Calculated properties

[PET-MAD-S 1.6 (machine-learned potential)] Zr2Si3Ge5 in R3m: cell volume V (hexagonal axes) = 719.6 Å³, number of formula units Z = 3, volume per atom = 23.99 Å³